Experiment gives GaN (F-43m) a band gap of 3.3 eV (zincblende, 0 K, direct). derived from HSE06 and from r2SCAN's bands fitted to HSE06's (with spin-orbit coupling) predicts that zinc-blende GaN in F-43m (temperature: 300, bands: hse06, carriers: holes, doping: 19) has a calculated band gap with SOC of 3.00 eV.
r2SCAN meta-GGA predicts that Ni2RhTe4 in Imma, no. 74 has a real dielectric function ε1(633 nm) of -0.75 and an imaginary dielectric function ε2(633 nm) of 17.
GW (G₀W₀@PBE) predicts that NaCl-type caesium fluoride (uniaxial [001] strain of +0.8%) has a calculated Eg (direct) of 8.580 eV.
PBE0 predicts that F_{i}-O_{F} in CaF2 (calcium difluoride) in Fm-3m, no. 225 has a pairing energy (O_{F}[0] + F_{i}[-] -> (O_{F}-F_{i})[-], positive = bound) of 0.19 eV.